Simulation summary

Q: What does LDA give for NiSe in R-3m?
A: The unit cell volume (hexagonal axes, Z = 6) is 198.7 Å³.

Q: What does PBEsol give for Ba8Sb3P in Amm2?
A: The volume of the unit cell (24 atoms) is 939.8 Å³.

Task: estimate the PBEsol result for Au3 Ba2 O6 Y1 in P4/mmm.
Answer: cell volume V (12 atoms) 206.2 Å³ and volume per atom 17.18 Å³

Task: estimate the PBEsol result for Cu2 Li1 Na1 Se2 in P4mm.
Answer: volume of the conventional unit cell 103.8 Å³, number of formula units Z 1 and volume per atom 17.30 Å³